Calculated properties

At the r2SCAN meta-GGA level, Cs₂Ba(O₂)₂ [Fddd, orthorhombic] shows a volume of the unit cell of 1436 Å³ and a number of formula units Z of 8.

According to DFT (PBEsol), Ta₄AlW₅ [P4/mmm, tetragonal] has a volume of the unit cell of 162.7 Å³ and a number of atoms in the cell of 10.

According to DFT (PBEsol), AgBSnO₄ [I4̄, tetragonal] has a volume of the unit cell of 184.7 Å³ and a number of formula units Z of 2.

According to r²SCAN+U+rVV10, NiZrSnO₆ [Pca2₁, orthorhombic] has a volume of the unit cell of 383.0 Å³, a number of atoms in the cell of 36 and a volume per atom of 10.64 Å³.